PBEsol gives CaCu4P2 (No. 166) a volume of the conventional unit cell (hexagonal axes) of 301.3 Å³ and a number of formula units Z of 3.

GFN1-xTB (tight binding) predicts that AlB5N6 (No. 189) has a volume of the conventional unit cell (Z = 1) of 122.8 Å³.

r2SCAN gives Zn2Sc3In5Sn2O18 (No. 143) a volume of the conventional unit cell of 360.3 Å³, a number of atoms in the cell of 30 and a volume per atom of 12.01 Å³.

PET-OMat-S (machine-learned potential) predicts that hcp titanium has a volume of the conventional unit cell (2 atoms) of 34.65 Å³ and a volume per atom of 17.33 Å³.

PBEsol predicts that HfSeTe (No. 24) has a volume of the conventional unit cell (Z = 4) of 410.2 Å³.

r²SCAN+rVV10 gives Bi23MoAs8Te24 (No. 1) a volume of the conventional unit cell of 1864 Å³ and a number of atoms in the cell of 56.

r2SCAN predicts that barium nonahydridorhenate (No. 194) has a volume of the conventional unit cell (22 atoms) of 226.4 Å³.

HSE06 gives Cd3BeS2Te2 (No. 6) a volume of the conventional unit cell of 215.2 Å³ and a number of atoms in the cell of 8.

MACE-MPA-0 (machine-learned potential) predicts that BaCu2Al (No. 166) has a volume of the conventional unit cell (hexagonal axes, 12 atoms) of 281.1 Å³.

PBE+U predicts that InFeF6 (No. 102) has a volume of the conventional unit cell of 238.1 Å³ and a number of formula units Z of 2.

r2SCAN gives MgCu2-type SrAl2 a volume of the conventional unit cell (24 atoms) of 564.0 Å³.

PBEsol predicts that ordered Sr0.5Ca0.5Si0.25Ge0.75N (No. 6) has a volume of the conventional unit cell of 198.1 Å³ and a number of atoms in the cell of 12.